Computed values

LiRbSe in P-6m2, hexagonal by HSE06 hybrid DFT (remark: doubtful: it includes the strain energy of another functional's geometry) -> formation energy per atom -1.2 eV atom⁻¹
Ru₂VSc in P4/mmm, tetragonal by r2SCAN meta-GGA -> formation energy per atom -0.5 eV atom⁻¹
In₄SnTe₇ in P-3m1, trigonal by r²SCAN+rVV10 -> formation energy per atom -0.4 eV atom⁻¹
LaHTe in P-6m2, hexagonal by r2SCAN meta-GGA -> formation energy per atom -1.5 eV atom⁻¹
ZrCu₂Sr₂Se₅ in C2/m, monoclinic by DFT (PBEsol) -> formation energy per atom -1.3 eV atom⁻¹
Ag₄CaGe₂ in Cmmm, orthorhombic by r2SCAN meta-GGA -> formation energy per atom -0.2 eV atom⁻¹
BaNi(PO4)2 in P-3 by r²SCAN+U -> formation energy per atom -2.3 eV atom⁻¹
Y8Ge5Se in I-4 by r2SCAN meta-GGA -> formation energy per atom -1.1 eV atom⁻¹
Cd₂Sr₃P₄ in C2/m, monoclinic by PET-MAD-S 1.6 (machine-learned potential) -> formation energy per atom -1.0 eV atom⁻¹
Nb₂₅Ca₄O₄₀ in P2/m, monoclinic by r2SCAN meta-GGA -> formation energy per atom -2.6 eV atom⁻¹
praseodymium hexaboride in Pm-3m, cubic by LAK -> formation energy per atom -0.5 eV atom⁻¹
Al₅PtCo₄ in P4/mmm, tetragonal by r2SCAN meta-GGA -> formation energy per atom -0.6 eV atom⁻¹